Computed values

DFT-r2SCAN gives LaAg4In (space group F-43m) a Bader partial charge averaged over La sites of 1.51 e, a Bader partial charge averaged over Ag sites of -0.33 e and a Bader partial charge averaged over In sites of -0.21 e.